{"formula": "Ca3UPu2N6", "sg": "No. 12", "xc": "DFT (r2SCAN)", "calculated VBM–CBM gap [eV]": 0.00}
{"formula": "Y2NiS", "sg": "No. 63", "xc": "DFT (r2SCAN)", "lightness in the CIE L*a*b* color space": 76, "CIELAB a*": 4, "b* coordinate in CIELAB colour space": 9, "C*ab": 10}
{"formula": "Sc8Co2Ag", "sg": "No. 44", "xc": "DFT (r2SCAN)", "minimum Sc–Co interatomic distance [Å]": 2.53, "minimum Sc–Ag interatomic distance [Å]": 2.67}
{"formula": "C8H6N2O5W", "sg": "No. 2", "xc": "r2SCAN + SOC", "energy separation of the spin-split valence bands [meV]": 0.00, "coefficient α of the SOC-induced valence-band spin splitting [eV Å]": 0.00, "conduction-electron spin splitting [meV]": 0.00, "conduction-band spin-splitting constant α [eV Å]": 0.00}
{"formula": "Zr3Ti on amorphous Al2O3", "xc": "r2SCAN with HSE06 band edges", "remark": "a learned potential made the glass; doubtful", "φBp [eV]": 4.676}
{"formula": "EuMnSbF", "sg": "No. 59", "case": "at 1.5 GPa", "xc": "PET-OMat-S (machine-learned potential)", "remark": "doubtful: it relaxed to a cell whose proportions differ from the given one's by over 8%; without LO-TO splitting", "highest Γ-point phonon frequency [1/cm]": 228}
{"formula": "AgAuCl6", "sg": "No. 12", "xc": "r2SCAN+rVV10", "main component Vzz of the EFG tensor at Ag [×10²¹ V/m²]": 17.7}
{"formula": "Pd3Cu12Au", "sg": "P4/mmm", "xc": "DFT (r2SCAN)", "free-carrier plasma frequency [eV]": 6.48, "√⟨v_F²⟩ [×10⁵ m/s]": 7.81, "ρλ [×10⁻¹⁶ Ω m²]": 10.1, "plasma frequency along the direction where it is lowest [eV]": 6.35, "largest principal plasma frequency [eV]": 6.54, "figure of merit ρλ along the optimal transport axis [×10⁻¹⁶ Ω m²]": 9.91}
{"formula": "Cu2CdGeSe2S2", "sg": "C2", "xc": "DFT (r2SCAN)", "main component Vzz of the EFG tensor at Ge [×10²¹ V/m²]": -0.69, "η of the EFG at Ge": 0.01, "Ge quadrupolar coupling magnitude [MHz]": 3.26, "highest ν_NQR(Ge) [MHz]": 0.544, "main component Vzz of the EFG tensor at Se [×10²¹ V/m²]": 28.2, "η of the EFG at Se": 0.21}
{"formula": "MgZnNiPtS4", "sg": "Pm", "xc": "r2SCAN+rVV10", "maximum on-site magnetic moment [Bohr magnetons]": 0.97, "net magnetization [T]": 0.00, "absolute spin polarisation at the Fermi level [%]": 0.00, "energy of the lowest non-ferromagnetic order relative to the ferromagnetic state [meV per magnetic atom]": -8}
{"formula": "(001)-oriented Bi6MgO8(SO4)2 surface", "sg": "No. 5", "case": "top layer half a plane of O, then O, from the bulk band edges", "xc": "DFT (r2SCAN)", "surface electron affinity [eV]": 3.50}
{"formula": "Gd6NiTe2", "sg": "No. 189", "xc": "r2SCAN+rVV10", "calculated energy gap including spin-orbit interaction [eV]": 0.00}
{"formula": "Al5As3S3", "sg": "No. 25", "xc": "DFT (r2SCAN)", "hull distance [meV/atom]": 25, "atomisation energy per atom [eV per atom]": 4.10, "volumetric mass density [g/cm³]": 3.01}
{"formula": "YMgFe2O6", "sg": "No. 1", "xc": "r2SCAN+U", "mean atomic volume [Å³/atom]": 10.6}
{"formula": "cubic pyrochlore calcium pyroniobate", "case": "Cu(Nb), 1 in 8", "xc": "DFT (r2SCAN)", "length of lattice vector a [Å]": 10.37, "average distance from the dopant site to its 6 nearest neighbors [Å]": 1.920, "relative variation of the volume per atom [%]": -1.924}
{"formula": "Y2MgVO6", "sg": "C2/m", "xc": "r2SCAN+U", "hull distance [meV/atom]": 58, "volumetric mass density [g/cm³]": 5.19}
{"formula": "ZrCuPdAl", "sg": "No. 216", "xc": "DFT (PBEsol)", "incompressibility [GPa]": 154}
{"formula": "Mg3ZnO4", "sg": "P-43m", "xc": "DFT (r2SCAN)", "largest linear electro-optic coefficient [pm/V]": 1.99, "maximum n³r [pm/V]": 11.0, "highest n³r normalized by the relative permittivity in the field direction [pm/V]": 1.75, "refraction index": 1.767}
{"formula": "ordered Ga0.25Al0.25In0.5As", "sg": "No. 10", "xc": "PET-MAD-S 1.6 (machine-learned potential)", "remark": "doubtful: the cell and its end members may not have kept one structure", "energy of mixing ΔE_mix (reference states: GaAl3As4 and GaIn3As4, both in space group P2/m) [meV/atom]": 11.49}
{"formula": "(010)-oriented PbZnO2 surface", "sg": "No. 61", "xc": "DFT (r2SCAN)", "E_surf [J/m²]": 0.40}
{"formula": "CaRh2O4", "sg": "No. 62", "case": "at 300 K", "xc": "DFT (r2SCAN)", "median phonon MFP for thermal transport [nm]": 45, "thermal-conductivity-weighted median phonon group velocity [km s⁻¹]": 3.7, "median relaxation time of heat-carrying phonons [ps]": 10}
{"formula": "bixbyite indium(III) oxide", "sg": "No. 206", "case": "Si(In)-Si(In) pair", "xc": "DFT (r2SCAN)", "(3+/2+) thermodynamic transition level above the valence band edge [eV]": -0.30}
{"formula": "Hg2ZnSeTe2", "sg": "No. 156", "xc": "MACE-MPA-0 (machine-learned potential)", "lowest zone-centre optic mode frequency (negative when imaginary) [1/cm]": 23.22}
{"formula": "ordered K2.5Na0.5S2O6Cl", "sg": "No. 128", "xc": "DFT (r2SCAN)", "main component Vzz of the EFG tensor at Na [×10²¹ V/m²]": 0.173, "η of the EFG at Na": 0.00, "Na quadrupolar coupling magnitude [MHz]": 0.436, "highest ν_NQR(Na) [MHz]": 0.218, "main component Vzz of the EFG tensor at S [×10²¹ V/m²]": -0.37, "η of the EFG at S": 0.11}
{"formula": "SrK6F8", "sg": "R-3", "xc": "DFT (r2SCAN)", "mean atomic volume [Å³/atom]": 18.6}
{"formula": "Ca3Ir4Ge4", "sg": "Immm", "xc": "DFT (r2SCAN)", "Ir 5d orbital occupancy per atom": 8.3, "EF-referenced center of mass of the occupied Ir 5d partial DOS [eV]": -2.65, "Ge 4s orbital occupancy per atom": 1.5, "EF-referenced center of mass of the occupied Ge 4s partial DOS [eV]": -9.24, "Ge 4p orbital occupancy per atom": 3.1, "EF-referenced center of mass of the occupied Ge 4p partial DOS [eV]": -3.59}
{"formula": "Ag2CdSiTeS3", "sg": "Cm", "case": "electrons", "xc": "r2SCAN + SOC", "Seebeck coefficient α for a doping density of 1e+18/cm³ at 900 K [uV/K]": -426, "Seebeck coefficient α for a doping density of 1e+19/cm³ at 900 K [uV/K]": -243, "Seebeck coefficient α for a doping density of 1e+20/cm³ at 900 K [uV/K]": -96}
{"formula": "Sc20Si12C", "sg": "P2/m", "xc": "DFT (r2SCAN)", "single-crystal elastic constant C46 [GPa]": 1.2}
{"formula": "Cs2Ag2Cu2TaVTe8", "sg": "No. 4", "xc": "Slack's formula on r2SCAN+rVV10's elastic constants", "Slack-model lattice thermal conductivity κL at 300 K [W/m·K]": 0.3}
{"formula": "A15 Ti3Hg", "sg": "No. 223", "xc": "DFT (r2SCAN)", "unscreened free-carrier plasma energy ħω_p [eV]": 2.25, "energy of the lowest plasmon mode [eV]": 6.56, "localised surface plasmon Q factor (−ε1/ε2) for 633 nm light": 0.41, "solar absorptivity of the opaque material [%]": 37, "visible light transmittance of a 10 nm film [%]": 25, "interband ε2 averaged over 800–2500 nm": 58}
{"formula": "BeZnSi2As4", "sg": "I-4", "xc": "DFT (r2SCAN)", "calculated smallest direct gap [eV]": 1.44}
{"formula": "C17H17NO", "sg": "No. 4", "xc": "r2SCAN+rVV10", "single-crystal elastic constant C46 [GPa]": 1.9}